Am2Cl8Cs in C2/m; r2SCAN+rVV10; cell volume: 582.3 Å³; number of atoms in the cell: 22; volume per atom: 26.47 Å³
As2GaIn in P3m1; PBEsol; cell volume: 101.8 Å³; number of formula units Z: 1; volume per atom: 25.44 Å³
GeNi2Se4 in Pnma; r2SCAN; cell volume V (28 atoms): 569.2 Å³
AuCl4Tl in C2/c; r2SCAN+rVV10; conventional cell volume: 649.2 Å³; number of formula units Z: 4
Hf3ZrCo8 in R3m; r2SCAN; unit cell volume (hexagonal axes): 493.9 Å³; number of formula units Z: 3; volume per atom: 13.72 Å³
C3N3Y2Zr4 in P3m1; r2SCAN; unit-cell volume (Z = 1): 160.8 Å³
AlGaHf6P in P-6; HSE06; unit cell volume: 174.8 Å³; number of atoms in the cell: 9
Cu3PY in I4mm; r2SCAN; unit cell volume: 152.0 Å³; number of formula units Z: 2
PbS2Zn in Pmn21; rVV10; unit cell volume (8 atoms): 208.5 Å³; volume per atom: 26.07 Å³
NiPtSi2 in Pm; PBEsol; unit cell volume (12 atoms): 154.5 Å³
Au2Mo3 in I4/mmm; optB86b-vdW; conventional cell volume: 163.6 Å³; number of atoms in the cell: 10
CuOPTh in R-3m; r2SCAN; volume of the conventional unit cell (hexagonal axes): 403.0 Å³; number of formula units Z: 6
Ga5N6Sc in P3m1; PBEsol; cell volume (12 atoms): 142.0 Å³; volume per atom: 11.83 Å³
Au3Ca8Si12 in Cmmm; r2SCAN; volume of the conventional unit cell (Z = 4): 2004 Å³
As3FeO7 in C2221; r2SCAN (remark: not the ground state; doubtful: it relaxed to a cell whose proportions differ from the given one's by over 8%); unit-cell volume: 520.2 Å³; number of atoms in the cell: 44
Cr2CsO6 in Fd-3m; PBE; unit cell volume: 957.8 Å³; number of atoms in the cell: 72
Zr4FeCo3 in I4/mmm; MACE-MPA-0 (machine-learned potential); unit cell volume (Z = 2): 259.9 Å³
F4Sn in I4/mmm; r2SCAN+rVV10; unit cell volume: 126.6 Å³; number of formula units Z: 2
Mo3Ni2O8 in P63mc; r2SCAN (remark: doubtful: this method may have relaxed the cell to another structure than the given one); unit cell volume (26 atoms): 290.3 Å³
Bi2Cl9Cs3 in P-3m1; r2SCAN+rVV10; unit cell volume: 462.4 Å³; number of formula units Z: 1; volume per atom: 33.03 Å³
MoSSe in Cm; r2SCAN+D3(BJ); unit cell volume: 230.2 Å³; number of atoms in the cell: 12; volume per atom: 19.18 Å³
LiNbS3 in R3c; PBE; cell volume (hexagonal axes): 588.4 Å³; number of atoms in the cell: 30
CdO in P63/mmc; HSE06; unit cell volume (Z = 2): 61.33 Å³
N2SiZn in R-3m; TPSS; conventional cell volume (hexagonal axes, 12 atoms): 104.2 Å³
O10P2SbTa in P4mm; PBEsol; cell volume: 212.3 Å³; number of formula units Z: 1; volume per atom: 15.16 Å³
Ca2IClF2 in P4mm; vdW-DF3-opt2; unit cell volume: 121.4 Å³; number of atoms in the cell: 6; volume per atom: 20.23 Å³
Li4Nb3Ti in Im-3m; MACE-MPA-0 (machine-learned potential); conventional cell volume: 237.9 Å³; number of formula units Z: 2
AlO6Sr2Ta in I4/m; vdW-DF-cx; cell volume: 236.6 Å³; number of atoms in the cell: 20
Br6Cd3HfSe2 in P21/c; PBEsol; unit cell volume: 726.0 Å³; number of atoms in the cell: 24
CoO2Zn in Pna21; r2SCAN+U; conventional cell volume (Z = 4): 190.4 Å³
NaCl-type OSr; rigid-ion Morse (force field); volume of the conventional unit cell: 136.2 Å³; number of formula units Z: 4; volume per atom: 17.03 Å³
Fe2CoGe in Pmmn; r2SCAN; cell volume (Z = 2): 96.88 Å³